We ran HSE06, as a correction to r2SCAN+rVV10 on a (0001)-oriented rhombohedral SbSiTe3 surface (space group No. 148) and found that its surface ionization energy (HSE06) is 4.37 eV and its E_vac − E_CBM (HSE06, most stable face) is 3.66 eV.
When a (100)-oriented orthorhombic Al4CO4 surface (space group No. 36) is calculated with HSE06, as a correction to r2SCAN+rVV10, the surface ionization energy (HSE06) is 7.25 eV and the surface HSE06 electron affinity is 2.06 eV.
We ran HSE06, as a correction to r2SCAN+rVV10 on a (221)-oriented monoclinic Ag2HgGeTe3S surface (space group No. 8) (remark: from the mean of two faces 0.4 eV apart) and found that its surface ionization energy (HSE06) is 5.54 eV and its E_vac − E_CBM (HSE06, most stable face) is 4.75 eV.
When a (010)-oriented monoclinic LiCa2Mg12Ni4AlO20 surface (space group No. 8) is calculated with HSE06, as a correction to r2SCAN+U+rVV10 (remark: from the mean of two faces 0.8 eV apart), the surface ionization energy (HSE06) is 5.50 eV and the surface HSE06 electron affinity is 0.65 eV.
We ran HSE06, as a correction to r2SCAN+rVV10 on a (0001)-oriented hexagonal BaSe2 surface (space group No. 194) (remark: the crystal distorts in a learned potential) and found that its surface ionization energy (HSE06) is 5.43 eV and its E_vac − E_CBM (HSE06, most stable face) is 2.98 eV.